r²SCAN run on AgZnF3 (space group R-3) finished: number of 4d electrons per silver atom in filled states = 10, occupied Ag 4d band centre relative to the VBM = -0.80 eV, number of 3d electrons per zinc atom in filled states = 10, occupied Zn 3d band centre relative to the VBM = -4.10 eV, number of 2p electrons per fluorine atom in filled states = 5.8, occupied F 2p band centre relative to the VBM = -3.93 eV
r²SCAN run on HoCu4In (space group F-43m) finished: bulk modulus B0 = 119 GPa